Crystal; Space group; Method; Result
orthorhombic MnFe₆Ga₆; Immm, No. 71; r2SCAN; volume of the conventional unit cell (Z = 2) 356.5 Å³
orthorhombic SrCaSn; Pnma, No. 62; PET-MAD-S 1.6 (machine-learned potential); "volume of the conventional unit cell 420.7 Å³; number of atoms in the cell 12"
L12 VPt₃; -; PBEsol; volume of the conventional unit cell (4 atoms) 57.93 Å³
trigonal Zn₄S₃Te; P3m1, No. 156; PBEsol; "volume of the conventional unit cell 170.0 Å³; number of formula units Z 1"
orthorhombic InAu₂Sb; Pmmn, No. 59; MACE-MPA-0 (machine-learned potential); volume of the conventional unit cell (8 atoms) 190.5 Å³
monoclinic HgH₂PO₄; P2₁/c, No. 14; r2SCAN+rVV10; "volume of the conventional unit cell 389.4 Å³; number of atoms in the cell 32"
triclinic La₂Bi₄O₉; P1, No. 1; r2SCAN; "volume of the conventional unit cell 551.1 Å³; number of formula units Z 2"
tetragonal VGe₂; I4/mmm, No. 139; PET-OMat-S (machine-learned potential); "volume of the conventional unit cell 89.52 Å³; number of atoms in the cell 6"
HfSiC2; Cm; PET-MAD-S 1.6 (machine-learned potential); volume of the conventional unit cell (Z = 8) 403.4 Å³
Zr2BTe; R-3m; WC; volume of the conventional unit cell (hexagonal axes, Z = 3) 230.1 Å³
Y3GaSe2; Immm; HSE06; "volume of the conventional unit cell 294.2 Å³; number of atoms in the cell 12"
CdI2-type MgI₂; P-3m1, No. 164; LDA; "volume of the conventional unit cell 96.22 Å³; number of atoms in the cell 3"